AgGa$_5$Te$_8$ (space group C2, no. 5)
functional: HSE06+SOC
undoped conductivity over relaxation time (third, 300 K): 1.2e-05 ×10¹⁸ per Ω m s
undoped conductivity over relaxation time (third, 600 K): 0.0095 ×10¹⁸ per Ω m s
undoped conductivity over relaxation time (third, 900 K): 0.12 ×10¹⁸ per Ω m s

La3AuN (space group P4/mbm)
functional: r2SCAN+rVV10
field gradient Vzz (N): -0.27 ×10²¹ V/m²
field gradient's asymmetry (N): 0.00
quadrupole coupling size (N): 0.135 MHz
highest NQR line (N): 0.102 MHz